Calculated properties

r²SCAN gives Ca$_2$Ag$_2$Zn$_3$ [C2/m, monoclinic] an E$_{hull}$ of 31 meV/atom, an atomisation energy per atom of 2.30 eV/atom, a density of states at the Fermi level of 0.45 per eV per atom, a band value of the electronic specific heat coefficient of 7.49 mJ/(mol K²) and a density ρ of 5.67 g/cm³.
r²SCAN predicts that Fe$_8$Al$_4$C [Pmm2, orthorhombic] has an E$_{hull}$ of 127 meV/atom, an atomisation energy per atom of 4.64 eV/atom, a density of states at the Fermi level of 0.51 per eV per atom, a band value of the electronic specific heat coefficient of 15.6 mJ/(mol K²) and a density ρ of 6.03 g/cm³.
r²SCAN predicts that Ag$_2$InAl [P4/mmm, tetragonal] has an E$_{hull}$ of 74 meV/atom, an atomisation energy per atom of 2.91 eV/atom, a density of states at the Fermi level of 0.29 per eV per atom, a band value of the electronic specific heat coefficient of 2.68 mJ/(mol K²) and a density ρ of 7.99 g/cm³.
r²SCAN predicts that Sr2TiPt4Ge3 [P-4m2] has an E$_{hull}$ of 90 meV/atom, an atomisation energy per atom of 5.13 eV/atom, a density of states at the Fermi level of 0.46 per eV per atom, a band value of the electronic specific heat coefficient of 10.8 mJ/(mol K²), a density ρ of 10.27 g/cm³ and an energy of formation including the spin-orbit interaction of -0.853 eV/atom.